DFT results

Calculations on nitrogen at the oxygen position in Ag6SiO4(SeO4) (I4_1/amd) (site multiplicity 16, Wyckoff letter h, frac. coords 0 0.06 0.82) with HSE yield a transition level ε(1−/0) measured from the VBM of 0.77 eV and a transition level ε(1−/0) measured down from the CBM of 0.04 eV.

With r2SCAN with HSE06 band edges, we obtain for carbon at the oxygen position in pseudowollastonite-type barium metagermanate (Wyckoff position 8f (0.11, 0.31, 0.75)) a transition level ε(3+/4+) measured from the VBM of 0.72 eV, a transition level ε(3+/4+) measured down from the CBM of 4.69 eV, a transition level ε(2−/1−) measured from the VBM of 4.67 eV and a transition level ε(2−/1−) measured down from the CBM of 0.75 eV.

With r2SCAN with HSE06 band edges, we obtain for fluorine at the oxygen position in hexagonal perovskite barium nickel trioxide (remark: further charges may be stable) a transition level ε(0/1+) measured from the VBM of 1.78 eV and a transition level ε(0/1+) measured down from the CBM of 1.47 eV.

With r2SCAN+rVV10 with HSE06 band edges, we obtain for nickel at the tungsten position in 3R-tungsten(IV) selenide (R3m) a transition level ε(0/1+) measured from the VBM of 0.20 eV, a transition level ε(0/1+) measured down from the CBM of 1.34 eV, a transition level ε(1−/0) measured from the VBM of 0.65 eV, a transition level ε(1−/0) measured down from the CBM of 0.89 eV, a transition level ε(2−/1−) measured from the VBM of 1.05 eV and a transition level ε(2−/1−) measured down from the CBM of 0.49 eV.

Calculations on yttrium at the antimony position in antimonselite (diantimony triselenide) (multiplicity 4, Wyckoff letter c, fractional position 0.03, 0.25, 0.17) with r2SCAN+rVV10 with HSE06 band edges (remark: further charges may be stable) yield a transition level ε(0/2+) measured from the VBM of 0.24 eV and a transition level ε(0/2+) measured down from the CBM of 1.17 eV.

Calculations on the hafnium self-interstitial in Cu2HfSe3 (C2/m) with r2SCAN with HSE06 band edges yield a transition level ε(3+/4+) measured from the VBM of 0.72 eV and a transition level ε(3+/4+) measured down from the CBM of 0.55 eV.

Calculations on antisite tin on the nitrogen sublattice in tin(II) oxide carbodiimide (Sn2O(CN2)) (Pccn) with r2SCAN with HSE06 band edges yield a transition level ε(1+/3+) measured from the VBM of 0.58 eV, a transition level ε(1+/3+) measured down from the CBM of 1.41 eV, a transition level ε(0/1+) measured from the VBM of 1.10 eV, a transition level ε(0/1+) measured down from the CBM of 0.89 eV, a transition level ε(1−/0) measured from the VBM of 1.10 eV and a transition level ε(1−/0) measured down from the CBM of 0.89 eV.

With r²SCAN, we obtain for C on Al's site next to Si on Al's site in α-Al2O3 (R-3c) (remark: C_Al–Si_Al(-3) has rearranged away from the named sites; the host may rearrange around C_Al–Si_Al(-3); C_Al–Si_Al(-4) can rearrange into a lower defect; C_Al–Si_Al(-4) has rearranged away from the named sites; the host may rearrange around C_Al–Si_Al(-4); C_Al–Si_Al(-4) may not be converged) a transition level ε(4−/3−) measured from the VBM of 6.34 eV.